Q: What does r2SCAN+rVV10 give for 1L-Mo$_{0.5}$W$_{0.5}$S$_{2}$/1L-ZrS$_{2}$?
A: The binding energy E$_{b}$ is 15.8 meV Å⁻², the interfacial distance is 3.31 Å and the interfacial dipole is -0.0686 eV.

Task: estimate the r2SCAN+rVV10 result for GeS on MoS2.
Answer: binding energy E$_{b}$ 18.46 meV Å⁻², interfacial distance 3.261 Å and interfacial dipole -0.069 eV

Q: What does r2SCAN+rVV10 give for 1L-ZrNBr/1L-HfS$_{3}$?
A: The binding energy E$_{b}$ is 15.20 meV Å⁻², the interfacial distance is 3.43 Å and the interfacial dipole is 0.018 eV.

Q: What does r2SCAN+rVV10 give for 1L-GeSe/1L-PbBi$_{2}$Te$_{4}$ (remark: unreliable, as it has next to no gap)?
A: The binding energy E$_{b}$ is 18.24 meV Å⁻² and the interfacial distance is 3.33 Å.